First-principles data

Compound; Symmetry; Case; Functional; RPBE molecular adsorption energy of N₂ [eV]
Nb₅Sb₂Te₂; C2/m, no. 12; (101̄) face; RPBE; -0.45
YTh₂GeSi₄; Cmcm, no. 63; (010) face; RPBE; -0.26
molybdenum cobalt phosphide MoCoP; P6̄2m, no. 189; (112̄1) face; RPBE; -0.60